First-principles data

Cu2Co (I4/mmm, tetragonal)
functional: PET-OMat-S (machine-learned potential)
volume of the conventional unit cell (6 atoms): 69.11 Å³

KTaO3 (Pm-3m)
functional: r2SCAN
volume of the conventional unit cell: 63.53 Å³
number of atoms in the cell: 5

KPbCrF6 (F-43m)
functional: r2SCAN+U
volume of the conventional unit cell (36 atoms): 499.3 Å³

TaHfSi4 (F222, orthorhombic)
functional: PBE
volume of the conventional unit cell: 368.6 Å³
number of atoms in the cell: 24
volume per atom: 15.36 Å³

hexagonal La2O3
functional: r2SCAN+D3(BJ)-ATM
volume of the conventional unit cell: 81.52 Å³
number of formula units Z: 1

NiSc2Mg2 (Fmmm, orthorhombic)
functional: MACE-MPA-0 (machine-learned potential)
volume of the conventional unit cell (20 atoms): 408.8 Å³

Cr4Si (R-3m, rhombohedral)
functional: r2SCAN
volume of the conventional unit cell (hexagonal axes, Z = 3): 176.5 Å³
volume per atom: 11.77 Å³

IrSn2 (Fm-3m)
functional: SCAN
volume of the conventional unit cell (12 atoms): 249.7 Å³
volume per atom: 20.81 Å³

HfY4Ge3O14 (R-3m, rhombohedral)
functional: r2SCAN
volume of the conventional unit cell (hexagonal axes, 66 atoms): 763.1 Å³

Li11Mn2Rh4Ir3O20 (P-1)
functional: r2SCAN+U
volume of the conventional unit cell (40 atoms): 374.0 Å³

GaZn2PN4 (I-4, tetragonal)
functional: PBEsol
volume of the conventional unit cell: 168.8 Å³
number of formula units Z: 2
volume per atom: 10.55 Å³

Al2Ga2Lu (I4/mmm, tetragonal)
functional: revTPSS
volume of the conventional unit cell (10 atoms): 171.7 Å³
volume per atom: 17.17 Å³

HgZnSeTe (R3m)
functional: RPBE
volume of the conventional unit cell (hexagonal axes): 374.8 Å³
number of formula units Z: 3
volume per atom: 31.23 Å³

In5GaN3PAs2 (Cm)
functional: PBEsol
volume of the conventional unit cell: 480.9 Å³
number of atoms in the cell: 24
volume per atom: 20.04 Å³

TaFe3Se5 (Pmm2, orthorhombic)
functional: r2SCAN+rVV10
volume of the conventional unit cell: 330.3 Å³
number of formula units Z: 2

Sn2AgNaI6 (R3, rhombohedral)
functional: r2SCAN+rVV10
volume of the conventional unit cell (hexagonal axes, Z = 3): 1127 Å³

Ta6Mg3O11 (P-3m1, trigonal)
functional: r2SCAN
volume of the conventional unit cell: 236.2 Å³
number of formula units Z: 1
volume per atom: 11.81 Å³

Al4GaIn5P4As6 (Pm, monoclinic)
functional: PET-OMAD-S (machine-learned potential)
volume of the conventional unit cell: 487.0 Å³
number of atoms in the cell: 20
volume per atom: 24.35 Å³

NaLiSc2S4 (P4/mmm)
functional: rev-vdW-DF2
volume of the conventional unit cell: 145.2 Å³
number of formula units Z: 1

η-Ni2Ti4O
functional: optB88-vdW
volume of the conventional unit cell: 1439 Å³
number of atoms in the cell: 112
volume per atom: 12.85 Å³

anatase TiO2
functional: r2SCAN
volume of the conventional unit cell (Z = 4): 136.8 Å³

FeTi (Pm-3m, cubic)
functional: RPBE
volume of the conventional unit cell: 26.42 Å³
number of formula units Z: 1

TlBa2RbI6 (R3, rhombohedral)
functional: optB88-vdW
volume of the conventional unit cell (hexagonal axes, 30 atoms): 1588 Å³
volume per atom: 52.92 Å³

bertrandite (Be4Si2O9H2)
functional: LAK
volume of the conventional unit cell (Z = 4): 611.3 Å³

AuCdAlTe3 (Cm)
functional: GAM
volume of the conventional unit cell (Z = 2): 416.4 Å³

L12 InAg3
functional: PBEsol
volume of the conventional unit cell (4 atoms): 70.95 Å³
volume per atom: 17.74 Å³

W3NbPt4 (I4/mmm, tetragonal)
functional: PET-MAD-S 1.6 (machine-learned potential)
volume of the conventional unit cell (16 atoms): 247.8 Å³

CoSbO3 (P4/nmm, tetragonal)
functional: r2SCAN+U+rVV10
volume of the conventional unit cell: 128.7 Å³
number of atoms in the cell: 10
volume per atom: 12.87 Å³

AlMg2Li5P4 (I-42m, tetragonal)
functional: r2SCAN
volume of the conventional unit cell: 409.2 Å³
number of atoms in the cell: 24
volume per atom: 17.05 Å³

N (C2/m, monoclinic)
functional: r2SCAN+D3(BJ)
remark: doubtful: two programs disagree under rev-vdW-DF2
volume of the conventional unit cell (4 atoms): 77.82 Å³

AlNaSi (P4/nmm, tetragonal)
functional: PET-OMAD-S (machine-learned potential)
volume of the conventional unit cell (Z = 2): 123.3 Å³

Zr8CaSr7O24 (Pm-3m, cubic)
functional: rigid-ion Morse (force field)
volume of the conventional unit cell: 573.5 Å³
number of formula units Z: 1